First-principles data

At the PBEsol level, Ca₃GeS (space group Imma) shows a conventional cell volume of 550.8 Å³ and a number of formula units Z of 4.
At the r2SCAN level, CaPt3B (space group P4mm) shows a conventional cell volume of 78.53 Å³ and a number of atoms in the cell of 5.
At the HISS level, WSe3 (space group Im-3) shows a unit cell volume of 699.4 Å³, a number of atoms in the cell of 32 and a volume per atom of 21.86 Å³.
At the MS2 level, alpha-Ta5Si3 (space group I4/mcm) shows a volume of the unit cell (Z = 4) of 498.6 Å³.
According to PBEsol, GeSi₂ (space group I-4m2) has a volume of the conventional unit cell of 250.1 Å³ and a number of atoms in the cell of 12.
According to PBEsol, AgAuPdLa (space group R3m) has a conventional cell volume (hexagonal axes, 12 atoms) of 257.9 Å³.
At the PBEsol level, P2O3 (space group Cmc21) shows a unit cell volume (20 atoms) of 314.4 Å³.
According to MACE-MPA-0 (machine-learned potential), CGe₂Si₅ (space group P3m1) has a unit cell volume (8 atoms) of 150.0 Å³.
At the r2SCAN+rVV10 level, Co₂Y₅Te₂ (space group Cmcm) shows a cell volume (36 atoms) of 895.7 Å³.
At the PBEsol level, MoSrPO₂ (space group P4/mmm) shows a cell volume V of 76.92 Å³, a number of formula units Z of 1 and a volume per atom of 15.38 Å³.
According to PET-MAD-S 1.6 (machine-learned potential), Nb6AlSb (space group Pm-3) has a volume of the conventional unit cell of 144.9 Å³ and a number of atoms in the cell of 8.
According to r2SCAN+rVV10, SnWS₂Se₂ (space group R3m) has a volume of the conventional unit cell (hexagonal axes) of 390.2 Å³, a number of atoms in the cell of 18 and a volume per atom of 21.68 Å³.
According to PBEsol, YMg₅Ba₄ (space group P4/mmm) has a conventional cell volume (10 atoms) of 360.6 Å³.
According to r2SCAN, Al₁₇PdCo₂₁Te₂ (space group P3m1) has a unit cell volume of 516.2 Å³ and a number of atoms in the cell of 41.
According to EAM (force field), Ni₂Pt₂Fe (space group R3m) has a unit cell volume (hexagonal axes, 15 atoms) of 185.4 Å³ and a volume per atom of 12.36 Å³.
According to MACE-MPA-0 (machine-learned potential), ZnIn2GeO6 (space group P-6m2) has a unit cell volume (10 atoms) of 125.0 Å³.